{"formula": "C18H34CoN4O14", "sg": "P-1, triclinic", "xc": "hybrid DFT (HSE06)", "calculated least direct gap [eV]": 4.10}
{"formula": "La4SiO2", "sg": "Cmcm, orthorhombic", "case": "(130) facet", "xc": "DFT (r2SCAN)", "surface energy [J/m²]": 0.74}
{"formula": "Nb2BP", "sg": "P63/mmc", "xc": "DFT (r2SCAN)", "nearest neighbours (Nb–B) [Å]": 2.29, "nearest neighbours (Nb–P) [Å]": 2.57}
{"formula": "Co4B3", "sg": "C2/c, monoclinic", "case": "neutral Co_B defect (9-fold site), 42-atom cell, B-rich", "xc": "SevenNet-l3i5 (machine-learned potential)", "defect formation energy [eV]": 3.73}